{"compound": "CaIn3Sn", "space_group": "No. 63", "method": "r²SCAN", "DOS at the Fermi level (SOC included) [per eV per atom]": 0.36}
{"compound": "HfTi2Al2", "space_group": "P4/mbm", "system": "(100) surface, 11.1 Å film", "method": "r²SCAN", "WF [eV]": 3.92}
{"compound": "C13H14O3S", "space_group": "No. 2", "method": "r2SCAN+rVV10", "electron DOS effective mass [m_0]": 8.7, "effective density of states at the conduction band edge at room temperature [per cm³]": 6.4e+20, "CB1–CB2 separation [eV]": 0.00, "m_h [m_0]": 7.1, "DOS effective mass m*_DOS (holes) [m_0]": 12, "N_v at room temperature [per cm³]": 9.9e+20}
{"compound": "Ni9AlSi2", "space_group": "No. 123", "method": "r2SCAN + spin-orbit coupling", "total spin magnetisation (μ₀M_spin) [T]": 0.13}
{"compound": "Hf2ZrNiCu2Ga3", "space_group": "No. 38", "method": "r²SCAN", "R(450 nm) [%]": 52, "R(550 nm) [%]": 50, "R(633 nm) [%]": 53, "R(650 nm) [%]": 54}
{"compound": "C2H6Zn", "space_group": "No. 14", "method": "r2SCAN+D3(BJ)", "m_e* [m_0]": 1.07}
{"compound": "La2SiP(111) surface", "space_group": "No. 63", "method": "r²SCAN", "surface energy [J m-2]": 0.74}
{"compound": "NaDyNiWO6", "space_group": "P21", "method": "r2SCAN+U", "remark": "4f levels left out", "P_sp [μC/cm2]": 19.9, "switching energy barrier ΔE (upper limit) [meV per atom]": 36.4, "upper bound on the polar well depth [meV per atom]": 36.4, "upper limit of the intrinsic coercive field [MV/cm]": 40.0, "total-energy difference E(nonpolar reference) − E(polar) [meV per atom]": 36.4}
{"compound": "FeAl(110) surface", "space_group": "No. 123", "method": "PET-MAD", "ΔE_ads of undissociated CH4 (relaxed and computed with an ML potential) [eV]": -0.08}
{"compound": "Sr8Co4Fe4O23", "space_group": "No. 44", "method": "r2SCAN+U", "E_hull [meV per atom]": 40, "D_calc [g/cc]": 5.58}
{"compound": "Ag2CdIBr3", "space_group": "No. 1", "method": "r2SCAN+rVV10 shifted to the HSE06 gap", "long-wavelength limit of the optical refractive index n_∞": 2.00, "high-frequency dielectric constant": 4.02, "n at 589 nm": 2.08, "static electronic birefringence": 0.024, "birefringence value (Δn) at λ = 589 nm": 0.031, "Abbe number": 15}
{"compound": "LaPtGeSi", "space_group": "No. 63", "method": "r²SCAN", "C44 [GPa]": 61.0, "C55 [GPa]": 50.6, "C66 [GPa]": 62.3}
{"compound": "Ag2ZrCl6", "space_group": "No. 148", "method": "DFT-LDA", "remark": "doubtful", "reciprocal of the direction-averaged inverse hole effective mass [m_0]": 1.758}
{"compound": "BeAl2SiN4", "space_group": "No. 121", "method": "r²SCAN", "E_hull [meV per atom]": 50, "cohesive energy (E_coh) [eV/atom]": 5.82, "D_calc [g/cc]": 3.25}
{"compound": "Cu2Cd0.75Zn0.25GeS4", "space_group": "No. 31", "system": "randomly mixed alloy", "method": "HSE", "bandgap calculated with spin–orbit coupling (SOC) [eV]": 1.69, "calculated bowing constant of the band gap [eV]": 0.00}
{"compound": "FeCuS", "space_group": "No. 129", "method": "MS-PBEl", "enthalpy of formation [eV/atom]": 0.07}
{"compound": "Ti3V2Mn3", "space_group": "No. 71", "method": "r2SCAN+DMFT at 600 K with a fixed double counting, paramagnetic", "charge gap of the paramagnetic DMFT solution [eV]": 0.0, "mass enhancement m*/m from DFT+DMFT": 1.26, "DMFT Sommerfeld coefficient C_el/T per formula unit [mJ/(mol K²)]": 22.4, "maximum instantaneous local moment along a single axis (DMFT) [μB]": 1.88, "largest screened local moment along one axis from paramagnetic DMFT [μB]": 0.23}
{"compound": "SrPdF5", "space_group": "No. 15", "method": "r²SCAN", "average volume of strontium atoms by Bader partitioning [Å3]": 17.4, "average volume of palladium atoms by Bader partitioning [Å3]": 12.4, "average volume of fluorine atoms by Bader partitioning [Å3]": 16.6}
{"compound": "K2Li2SnSe4", "space_group": "No. 12", "method": "r²SCAN", "lowest zone-center optical phonon frequency (negative if imaginary) [cm^-1]": 70.60}
{"compound": "Ho3GaO6", "space_group": "No. 36", "method": "r²SCAN", "remark": "signs depend on the cell's orientation", "linear electro-optic coefficient r33 [pm/V]": 1.91, "linear electro-optic coefficient r23 [pm/V]": -0.98, "linear electro-optic coefficient r51 [pm/V]": -0.90, "linear electro-optic coefficient r13 [pm/V]": -0.70, "linear electro-optic coefficient r42 [pm/V]": -0.62}
{"compound": "Ta6Al7", "space_group": "No. 166", "method": "r²SCAN", "C11 [GPa]": 322, "C12 [GPa]": 100, "C13 [GPa]": 92.1, "C33 [GPa]": 324, "C44 [GPa]": 90.3, "C14 [GPa]": -8.5}
{"compound": "La2CuAg", "space_group": "No. 31", "method": "r²SCAN", "reflection dip wavelength λ_dip [nm]": 400, "R at the reflectance dip [%]": 38}
{"compound": "VMnCo4Ga2", "space_group": "No. 166", "method": "r²SCAN", "mean atomic volume [Å³ per atom]": 11.7}
{"compound": "SnIrSe4", "space_group": "C2/m", "method": "r2SCAN+rVV10", "unscreened Drude plasma frequency ħω_p [eV]": 2.27, "lowest principal unscreened plasma frequency [eV]": 1.59, "lowest volume plasmon energy E_p [eV]": 19.55, "percentage of solar radiation absorbed by an opaque slab [%]": 64, "visible transmittance T_vis at a film thickness of 10 nm [%]": 45, "width of the energy range where the principal components of Re ε differ in sign [eV]": 0.02}
{"compound": "AgAu3", "space_group": "No. 65", "method": "r²SCAN", "electronic DOS at the Fermi energy [per eV per atom]": 0.27}
{"compound": "Ba2Ti4O9F2", "space_group": "No. 12", "system": "vacant F site (VF)", "method": "DD-RSH-CAM", "remark": "further charges may be stable", "(0/+) level relative to the valence band maximum [eV]": 4.93}
{"compound": "Pd(111) bonded to Mg-terminated cubic perovskite-structured KMgF3(001)", "method": "r2SCAN+rVV10 with HSE06 band edges", "φ_Bn [eV]": 5.24}
{"compound": "MgHfCl6", "space_group": "No. 163", "method": "r2SCAN+U+rVV10", "enthalpy of formation [eV/atom]": -2.12}
{"compound": "fergusonite LaNbO4", "space_group": "No. 15", "system": "p-type transport", "method": "HSE06 + spin-orbit coupling", "thermopower at 900 K for a doping level of 1e+18 cm⁻³ [μV K⁻¹]": 821, "thermopower at 900 K for a doping level of 1e+19 cm⁻³ [μV K⁻¹]": 623, "thermopower at 900 K for a doping level of 1e+20 cm⁻³ [μV K⁻¹]": 425, "thermopower at 900 K for a doping level of 1e+21 cm⁻³ [μV K⁻¹]": 232}
{"compound": "SrZn2Al3", "space_group": "No. 191", "method": "r²SCAN", "magnitude of the Zn quadrupole coupling constant [MHz]": 12.9, "highest Zn NQR frequency [MHz]": 3.87, "aluminum electric field gradient (V_zz) [×10²¹ V/m²]": 0.49, "η of the EFG at Al": 0.36, "magnitude of the Al quadrupole coupling constant [MHz]": 1.75, "highest Al NQR frequency [MHz]": 0.511}
{"compound": "YMoN3", "space_group": "C2/c", "method": "r²SCAN", "avg. on-site spring constant k of Y [N/m]": 175, "avg. on-site spring constant k of Mo [N/m]": 719, "avg. on-site spring constant k of N [N/m]": 266}
{"compound": "AmCl2", "space_group": "P21/c", "method": "HSE", "calculated band gap [eV]": 2.15}